First-principles data

* triclinic Bi3SbO7 in P-1, O-site vacancy (VO), 2i site at (0.47, 0.38, 0.18): hybrid DFT (HSE06) (remark: further charges may be stable) ε(2+/0) − Ev 2.11 eV, Ec − ε(2+/0) 1.42 eV
* orthorhombic Eu3Sb4S9 in Pnma: r2SCAN+rVV10 magnetization M 1.29 μB/atom
* orthorhombic Sc2Pt3 in Fdd2: DFT (r2SCAN) Im ε_inter at ħω = 3 eV 17, Im ε_inter at ħω = 5 eV 9.9
* AgPd2S4 in Fd-3m: DFT (r2SCAN) unscreened intraband plasma energy 2.80 eV, lowest volume plasmon energy Ep 19.56 eV, solar absorptance of an opaque sample 53 %, luminous transmittance of a 10 nm thick film 27 %, average interband contribution to Im(ε) in the 800–2500 nm range 11